First-principles data

With PET-OMAD-S (machine-learned potential), we obtain for ZnCdV₂O₇ (space group No. 5) (remark: doubtful: the cell and its end members may not have kept one structure) an excess enthalpy over a mechanical mixture of C2/m Cd₂V₂O₇ and C2/m Zn₂V₂O₇ of 5.413 meV/atom.